Calculated properties

r²SCAN+rVV10 gives Cs₃HoY₂S₆ [C2/m] (remark: 4f levels left out) a theoretical minimum vertical gap between the valence and conduction bands of 2.76 eV.

r²SCAN shifted to the HSE06 gap gives Na₃AlF₇ [P1̄] a theoretical absorption edge offset above Eg of 0.08 eV, a photon energy at which the direct absorption coefficient reaches 10 μm⁻¹ of 3.46 eV, a coefficient of direct absorption for 589 nm light of 0.00 per μm and a limiting efficiency of a 0.5-micrometre-thick solar cell based on the direct absorption spectrum of 1.4 %.

r²SCAN+D3(BJ)+SOC predicts that NbPdSi [Pnma] (+2% uniaxial strain along [100]) has a volume of 15 Å³/atom.

r²SCAN+rVV10 gives C8H2Ni2O6 [R-3] a max. atomic-sphere spin moment ms of 1.61 μ_B.

r²SCAN shifted to the HSE06 gap predicts that SrHgZn₂F₈ [I4̄] has a photon energy at which the direct absorption coefficient reaches 1 μm⁻¹ of 5.49 eV, a theoretical absorption edge offset above Eg of 0.33 eV, a photon energy at which the direct absorption coefficient reaches 10 μm⁻¹ of 6.08 eV, a coefficient of direct absorption for 589 nm light of 0.00 per μm and a limiting efficiency of a 0.5-micrometre-thick solar cell based on the direct absorption spectrum of 0.0 %.

r2SCAN meta-GGA predicts that EuCrTeO₆ [P3̄1c] has an oxygen electric field gradient (Vzz) of 9.35 ×10²¹ V/m², a (Vxx − Vyy)/Vzz at the O site of 0.65, an absolute value of eQV_zz/h at the oxygen nucleus of 5.79 MHz and a frequency of the uppermost O NQR line of 1.62 MHz.

r2SCAN meta-GGA gives La₂PdGe [P2₁/m] an E_form of -0.9 eV atom⁻¹.

r2SCAN meta-GGA gives Li4Ta3NbO12 [R3] a Pugh ratio (K/G) of 1.51, a longitudinal sound velocity of 6.01 km s⁻¹, a vt of 3.56 km s⁻¹, an average speed of sound of 3.95 km s⁻¹, a Debye temperature of 536 K and a κph,min of 1.5 W m⁻¹ K⁻¹.

r2SCAN meta-GGA gives Ta4OsFe3 [P4/mmm] a ρ_calc of 15.09 g cm⁻³, an average nearest-neighbour interatomic distance of 2.675 angstrom, an a-axis lattice constant of 4.383 angstrom, a length of lattice vector c of 6.199 angstrom and a mean Os-site bond distance (CN = 8) of 2.702 angstrom.

AM05 predicts that Zr₂RuZn₂ [I4/mmm] (remark: doubtful: it includes the strain energy of another functional's geometry) has an E_form of -0.3 eV atom⁻¹.

r2SCAN meta-GGA predicts that the (100) surface of CsBC3BrF9 [P213] (ending in F over 2 F, F and CF) has a height of occupied surface states above the valence-band maximum (VBM) of 0.29 eV and an isotropic part of the surface stress tensor (positive for tension) of 0.1 N/m.

DFT (PBEsol) predicts that Cd₃ZnS₂Se₂ [R3̄m] has a volume of 20 Å³/atom.

r2SCAN meta-GGA gives a disordered solid solution of Sr₄Ir₀.₂₅Pd₀.₇₅O₆ [R3̄c] an E_form of -2.5 eV atom⁻¹.

r²SCAN+rVV10 with HSE06 band edges gives P on C's site in C22H14 [P21] (site 2a at 0.4 0.46 0.58) a zero-phonon line (ZPL) for electron capture at q = +1 of 2.38 eV, a relaxation energy for electron capture in charge state +1 of 0.54 eV, an average phonon energy for electron capture in charge state +1 of 51 meV, a classical CC-diagram barrier to nonradiative electron trapping by a defect of charge +1 of 1.58 eV, a PL peak position for radiative electron capture by the +1 charge state of 1.84 eV and an emission linewidth at 300 K for electron capture by the +1 charge state of 0.45 eV.

r2SCAN meta-GGA gives K₂SrCr₂O₈ [R3̄m] (remark: doubtful) a directional harmonic mean hole mass ⟨1/mh*⟩⁻¹ of 2.662 mₑ.

r2SCAN meta-GGA predicts that the (011̄2) Gd₂CCl surface [R3̄m] (Gd-terminated, with CCl beneath) has a WF of 3.1 eV.

an independent-particle absorption spectrum (r²SCAN, shifted to HSE06's gap) gives Ga₅As₅H₅I₂BrCl₂ [Pmn2₁] a theoretical absorption onset relative to the band gap of 0.30 eV, a birefringence value (Δn) at λ = 589 nm of 0.310 and an index of refraction n for 589 nm light of 2.46.

r2SCAN meta-GGA predicts that Cs₂NaGaOS₂ [P2₁/c] has a compression modulus of 19 GPa.

HSE06 hybrid DFT gives YCo₃NiSn [P2/m] an E_form of -0.4 eV atom⁻¹.

r2SCAN meta-GGA predicts that Ti3CoPt [P21/m] has a mean Ti Bader volume of 10.9 Å^3, a mean Co Bader volume of 16.4 Å^3 and a mean Pt Bader volume of 26.0 Å^3.

r2SCAN meta-GGA gives Pd₃Cu [P6₃/mmc] a m(Pd) of 0.14 μ_B.

HSE06 hybrid DFT predicts that Ba(OH)I [Pnma] has a theoretical bandgap of 5.3 eV.

r2SCAN meta-GGA predicts that Hf₂NiB₂ [Cmmm] has a mean Hf Bader volume of 12.5 Å^3, a mean Ni Bader volume of 15.9 Å^3 and a mean B Bader volume of 10.3 Å^3.

DFT (PBEsol) predicts that V₇Al [Cmmm] (remark: doubtful) has an electrical resistivity at 300 K of 95 μΩ·cm.